DFT results

Compound	Symmetry	Theory	Result
half-Heusler ScAuSn	F-43m	r2SCAN+rVV10	conventional cell volume 267.0 Å³; number of atoms in the cell 12
monoclinic BaPd2Bi2	P2_1/m	r2SCAN+rVV10	unit cell volume 260.3 Å³; number of atoms in the cell 10; volume per atom 26.03 Å³
Mg6Ni	Cmcm	DFT (r2SCAN)	unit cell volume (28 atoms) 555.5 Å³; volume per atom 19.84 Å³
cubic Sc3NbN4	Pm-3m	DFT (PBEsol)	volume of the unit cell 86.36 Å³; number of formula units Z 1
rhombohedral RbAmO2F2	R-3m	DFT (PBEsol)	unit-cell volume (hexagonal axes) 306.6 Å³; number of atoms in the cell 18; volume per atom 17.04 Å³
orthorhombic LiCrHfO4	Imma	DFT (r2SCAN)	unit cell volume (28 atoms) 316.1 Å³
NaNO2	Imm2	r2SCAN+D3	unit cell volume 101.3 Å³; number of atoms in the cell 8; volume per atom 12.66 Å³
cubic perovskite strontium hafnate	-	LAK	unit cell volume (5 atoms) 70.33 Å³
hexagonal TiZn3	P6_3/mmc	PET-OMAD-S (machine-learned potential)	unit cell volume (Z = 2) 113.2 Å³
trigonal Zr2RhCu3Al2	P3m1	hybrid DFT (HSE06)	unit cell volume 126.2 Å³; number of formula units Z 1; volume per atom 15.77 Å³
orthorhombic KRh(CN)2	Amm2	DFT (PBEsol)	unit-cell volume (12 atoms) 199.0 Å³
monoclinic K6GaBAs4	C2	DFT (PBEsol)	unit cell volume 793.9 Å³; number of atoms in the cell 24
rhombohedral Sc4ZrN2	R3m	DFT (r2SCAN)	unit-cell volume (hexagonal axes) 360.1 Å³; number of formula units Z 3
Th	Fm-3m	DFT (r2SCAN)	unit cell volume 129.6 Å³; number of atoms in the cell 4
Na	Im-3m	DFT (PBE)	unit cell volume 74.15 Å³; number of atoms in the cell 2; volume per atom 37.07 Å³
trigonal Cu3ScTi3O9	P3	DFT (r2SCAN)	conventional cell volume (16 atoms) 186.9 Å³; volume per atom 11.68 Å³
tetragonal NiSe (nickel selenide)	P4_2/mmc	PET-MAD-S 1.6 (machine-learned potential)	cell volume 72.19 Å³; number of atoms in the cell 4; volume per atom 18.05 Å³
tetragonal LaFeSiH	P4/mmm	DFT (r2SCAN)	cell volume (16 atoms) 264.8 Å³
cubic Cr2Ni	Fd-3m	DFT (r2SCAN)	volume of the conventional unit cell (Z = 8) 272.0 Å³
alpha-lithium oxide	-	PET-OMAD-S (machine-learned potential)	unit cell volume 96.01 Å³; number of formula units Z 4
Rb3Ag3Sb2	R-3m	DFT (r2SCAN)	cell volume (hexagonal axes, 24 atoms) 816.5 Å³
trigonal Sb2GaP3	P3m1	DFT (PBE)	unit cell volume (6 atoms) 180.8 Å³; volume per atom 30.13 Å³
rhombohedral In2Al3As3P2	R3m	DFT (PBEsol)	volume of the unit cell (hexagonal axes) 714.6 Å³; number of formula units Z 3
Ca3MgGe4O12	Pm	rigid-ion Morse (force field)	conventional cell volume 205.3 Å³; number of formula units Z 1
triclinic Hf4Zr16O37S	P1	DFT (r2SCAN)	volume of the conventional unit cell 718.6 Å³; number of atoms in the cell 58; volume per atom 12.39 Å³
pyrite iron disulfide	Pa-3	revPBE+D3	cell volume 150.7 Å³; number of formula units Z 4
orthorhombic CaNi5In7	Imm2	DFT (r2SCAN)	volume of the conventional unit cell 457.9 Å³; number of atoms in the cell 26; volume per atom 17.61 Å³
tetragonal Ta4Ru5	I4/mmm	DFT (r2SCAN)	unit cell volume (Z = 2) 280.3 Å³
monoclinic Bi (bismuth)	C2/c	r2SCAN+rVV10	unit cell volume 1060 Å³; number of atoms in the cell 32; volume per atom 33.12 Å³
orthorhombic HgMg4Se4Te	Imm2	PET-OMAD-S (machine-learned potential)	unit-cell volume 560.0 Å³; number of formula units Z 2; volume per atom 28.00 Å³
trigonal Pt2Al3	P-3m1	revPBE	unit cell volume 82.55 Å³; number of atoms in the cell 5
K2SiF2Br2Cl2	Fmmm	DFT (PBEsol)	unit cell volume 873.2 Å³; number of formula units Z 4